When HfPdZn [P-62m] is calculated with DFT-r2SCAN, the total magnetization is 0.00 μB per formula unit. We ran rev-vdW-DF2 on TlLu2AsS2 [P-3m1] and found that its magnetic moment is 0.00 μB/formula unit.